* Sr2ZrO2Te2 in I4/mmm: DFT-PBEsol (remark: doubtful) static dielectric constant 34.9
* Zr2AuGa in P4/mmm: DFT-r2SCAN volume-specific absorption cross-section σ_abs/V of a small sphere in H₂O (400–700 nm) 16 μm²/μm³, volume-specific absorption cross-section σ_abs/V of a small sphere in H₂O (700–1350 nm) 5.7 μm²/μm³
* NaPbCuF6 in P312: DFT-HSE06 theoretical minimum direct energy gap 2.44 eV, theoretical electronic band gap Eg with SOC included 2.27 eV
* Sr2Sc2Si2O in I4/mmm, Sc 2p3/2 core-level photoemission: DFT-HSE06 (remark: The crystal has few states at the Fermi level, so the lifted electron may raise that level in the supercell, and the energy with it. In r2SCAN such crystals' lines lay up to 0.8 eV above those with the electron taken out) XPS binding energy referenced to EF 398.46 eV
* RbZnAuSe2 in Cmme: r2SCAN+rVV10 shifted to the HSE06 gap na(589 nm) 2.69, refractive index n along [010] at λ = 589 nm 2.42, refractive index along the c axis at 589 nm 2.62
* A15 V3Ge in Pm-3n, Sn substituting for V, 1 in 24: DFT-HSE06 N(E) within ~0.4 eV of EF 0.542 states/eV per atom
* NaLiSi2O5·2H2O in C2/c, p-type carriers: r2SCAN with spin–orbit coupling S at carrier concentration 1e+18 cm⁻³ and T = 900 K 822 μV K⁻¹, S at carrier concentration 1e+19 cm⁻³ and T = 900 K 624 μV K⁻¹, S at carrier concentration 1e+20 cm⁻³ and T = 900 K 425 μV K⁻¹, S at carrier concentration 1e+21 cm⁻³ and T = 900 K 226 μV K⁻¹
* MgCdZn2Se4 in I-42m, Se vacancy: r2SCAN+rVV10 with HSE06 band edges transition level (0/+2) above Ev 1.15 eV, transition level (0/+2) below Ec 1.28 eV
* Li2LaPuF8 in I-4: DFT-r2SCAN E_form -3.91 eV/atom
* monoclinic cobalt diantimonide: HSE06 with spin–orbit coupling undoped Seebeck coefficient at room temperature in the density-of-states scattering model 48 μV K⁻¹, undoped Seebeck coefficient at 600 K in the density-of-states scattering model 51 μV K⁻¹, undoped Seebeck coefficient at 900 K in the density-of-states scattering model 41 μV K⁻¹
* Sr3Pt4In4 in Immm: DFT-r2SCAN K0 79 GPa
* Y6ZnHg3In2 in I4mm: DFT-PBEsol N(E) within ~0.4 eV of EF 0.810 states/eV per atom, Hill shear modulus 25.53 GPa, E_VRH 68.30 GPa, highest Γ-point phonon frequency of the simulation cell 174.3 cm⁻¹, formation energy referenced to the P4/mmm phases of Y3Zn2In and Y3Hg2In 5.472 meV per atom, Poisson's ratio from the Hill-averaged bulk and shear moduli 0.338
* ZnSc2CrO6 in P2_1/c: r2SCAN+U magnetic moment per atom 0.00 μB per atom
* ZrMoN2 in R-3, neutral zirconium vacancy (V_Zr) (site 2 of 2), 48 atoms/cell: r2SCAN+D3(BJ) N(E) within ~0.4 eV of EF 0.334 states/eV per atom
* Ti4CoSn in P4/mcc: r2SCAN+rVV10 N(E) within ~0.4 eV of EF 1.188 states/eV per atom
* Cs3Y2Br9 in R-3c: r2SCAN+rVV10 shifted to the HSE06 gap n(0) 1.80, clamped-ion dielectric permittivity ε(∞) 3.25, RI at 589 nm 1.84, zero-frequency electronic birefringence Δn(0) 0.020, birefringence at 589 nm 0.023, Abbe number Vd 31
* layered double perovskite La2CuSnO6: r2SCAN+U V/N 13.1 A^3/atom
* C3H7ClFN in P2_1/c: r2SCAN+rVV10 E(VB) − E(VB−1) 0.00 eV
* UNBr (uranium nitride bromide) in P4/nmm, neutral nitrogen vacancy (V_N), N-rich: r2SCAN+rVV10 formation energy before relaxation 4.35 eV
* DyCo(CN)6 (dysprosium hexacyanocobaltate) in P6_3/mmc: DFT-r2SCAN (remark: 4f levels left out) hull distance 237 meV per atom, ρ_calc 2.03 g/cm^3
* CsTlSb in P-1: r2SCAN+rVV10 theoretical electronic band gap Eg with SOC included 0.00 eV
* Sr2NiO3Cl in P4/nmm: r2SCAN+U modulus of elasticity in shear 43.6 GPa, modulus of elasticity 107 GPa, Poisson's ratio 0.23, ρ_calc 4.89 g/cm^3, inverse volume compressibility 57.8 GPa, universal elastic anisotropy (AU) 0.99
* La2Rh4ZnGe3 in P-4m2: DFT-r2SCAN average partial charge on lanthanum by Bader partitioning 1.60 e, average partial charge on rhodium by Bader partitioning -0.83 e, average partial charge on zinc by Bader partitioning 0.22 e, average partial charge on germanium by Bader partitioning -0.04 e
* Ca2YAl9 in R-3m: DFT-r2SCAN wavelength of the dip in reflectivity 510 nm, dip reflectance 64 %